Simulation summary

When oP10-iron tetraboride is calculated with DFT-r2SCAN (remark: metallic, and in good metals electrons carry most of the heat), the bulk-to-shear modulus ratio is 1.38, the longitudinal wave velocity is 11.0 km/s, the sound velocity vT (shear mode) is 6.66 km/s, the average sound velocity is 7.36 km/s, the Debye temperature TD is 1140 K and the amorphous limit of the lattice thermal conductivity is 3.7 W/mK.